Calculated properties

## Cs2Rb3LiI6 (C2/m, monoclinic)
r²SCAN+rVV10 results
average partial charge on cesium by Bader partitioning: 0.80 e
average partial charge on rubidium by Bader partitioning: 0.82 e
average partial charge on lithium by Bader partitioning: 0.93 e
average partial charge on iodine by Bader partitioning: -0.83 e

## Ce2IrIn8 (P4/mmm, tetragonal)
DFT-r2SCAN results
Ce 5d contribution to N(E_F) in states per eV per Ce atom: 0.44
Ce 4f contribution to N(E_F) in states per eV per Ce atom: 0.83
Ir 5d contribution to N(E_F) in states per eV per Ir atom: 0.34
In 5s contribution to N(E_F) in states per eV per In atom: 0.056
In 5p contribution to N(E_F) in states per eV per In atom: 0.22

## Ti2VC3 (P-3m1, trigonal)
DFT-r2SCAN results
mean atomic volume: 9.7 A^3/atom

## AgCu3In (P-1), (001) surface, 12.1 Å film
DFT-PBEsol results
density of states within about 0.2 eV of the Fermi energy: 0.381 states/eV per atom

## K3MnRe2O9 (P-3m1)
r²SCAN+U results
abs. cross section per particle volume (small sphere in water, 400–700 nm): 2.3 μm²/μm³
abs. cross section per particle volume (small sphere in water, 700–1350 nm): 8.0 μm²/μm³

## Al7B18 (R-3m)
DFT-r2SCAN results
total magnetic moment per atom: 0.00 μB per atom

## AgNi2Se3 (P-3m1, trigonal)
DFT-HSE06 results
theoretical electronic band gap: 0.00 eV

## Cr8Co6PdPt (P2/m, monoclinic), on the lattice of Ti8Co6PdPt
DFT-r2SCAN results
density of states within about 0.4 eV of the Fermi energy: 1.110 states/eV per atom
DOS spin polarization near E_F: 67.50 %
arithmetic mean of the Voigt and Reuss shear moduli: 56.35 GPa
Young's modulus (Voigt–Reuss–Hill average): 139.6 GPa
highest spin moment of any atom: 2.759 μ_B
Poisson's ratio from the Hill-averaged bulk and shear moduli: 0.238

## CaFe2O4-type BaHo2O4
DFT-r2SCAN results
highest longitudinal-optic (LO) polar mode frequency: 582 cm-1

## Cs5AsS4Br2 (Amm2, orthorhombic)
r²SCAN+rVV10 results
mean atomic volume: 40.7 A^3/atom

## TaCr2BC (Pmc21, orthorhombic)
DFT (LDA) results
theoretical electronic band gap: 0.00 eV

## HfFe5 (F-43m, cubic), +3.6% uniaxial strain along [110]
DFT-PBEsol results
density of states within about 0.2 eV of the Fermi energy: 0.835 states/eV per atom
DOS spin polarization near E_F: -21.07 %
highest spin moment of any atom: 2.846 μ_B
energy relative to the unstrained structure: 11.06 meV atom⁻¹
tension-positive uniaxial stress: 7.979 GPa

## YZr2Cu4Ge4 (Immm, orthorhombic)
DFT-r2SCAN results
average QTAIM atomic volume of Y: 15.1 Å3
average QTAIM atomic volume of Zr: 14.8 Å3
average QTAIM atomic volume of Cu: 13.8 Å3
average QTAIM atomic volume of Ge: 19.8 Å3

## barium indium niobate (Fm-3m, cubic), K substitutional on Ba
r²SCAN with HSE06 band edges results
300 K emission peak width (FWHM) for capture of a CBM electron by the 0 charge state: 0.62 eV

## Na2CdCoO4 (I-4)
r²SCAN+U results
total magnetic moment per atom: 0.00 μB per atom

## Ba2PdAu (P4/mmm, tetragonal)
DFT-r2SCAN results
450 nm reflectance: 49 %
550 nm reflectance: 46 %
633 nm reflectance: 46 %
650 nm reflectance: 46 %